First-principles data

crystal & symmetry & theory & remark & result \\
\hline
Ru$_{3}$Zn$_{2}$Si & P$\bar{3}$m1, No. 164 & r2SCAN meta-GGA & - & unit cell volume 78.00 Å³; number of formula units Z 1 \\
In$_{2}$NAs & Pmc2$_{1}$, No. 26 & GGA-PBEsol & - & cell volume V (Z = 2) 168.1 Å³; volume per atom 21.01 Å³ \\
AuBO2 & Fmmm & HSE12s & - & cell volume V 458.0 Å³; number of atoms in the cell 32 \\
CaNb$_{2}$O$_{6}$ & Pbcn, No. 60 & vdW-DF-cx & - & unit cell volume (Z = 4) 447.8 Å³ \\
AuBi3 & Fm-3m & r2SCAN meta-GGA & - & cell volume 445.1 Å³; number of atoms in the cell 16; volume per atom 27.82 Å³ \\
Ni16Si7PoO32 & P-43m & B3LYP & - & cell volume (Z = 1) 555.0 Å³ \\
Mg$_{30}$NbVO$_{32}$ & P4/mmm, No. 123 & r²SCAN+U & - & cell volume V 604.8 Å³; number of atoms in the cell 64 \\
Sr$_{2}$AuSb & Fm$\bar{3}$m, No. 225 & r2SCAN meta-GGA & - & unit cell volume 490.7 Å³; number of atoms in the cell 16 \\
NaLiMgZrSe$_{4}$ & P2/m, No. 10 & TM & - & volume of the unit cell (Z = 1) 170.5 Å³; volume per atom 21.31 Å³ \\
La2YScO6 & Amm2 & MACE-MPA-0 (machine-learned potential) & - & volume of the conventional unit cell (20 atoms) 307.0 Å³ \\
Sc$_{2}$Mn$_{2}$Ni$_{3}$Rh & Fmmm, No. 69 & SevenNet-0 (machine-learned potential) & doubtful: it relaxed to a cell whose proportions differ from the given one's by over 8% & conventional cell volume (Z = 4) 464.3 Å³; volume per atom 14.51 Å³ \\
Sc$_{4}$InN$_{5}$ & Immm, No. 71 & PET-OMat-S+D3(BJ) (machine-learned potential) & - & cell volume V 230.4 Å³; number of formula units Z 2 \\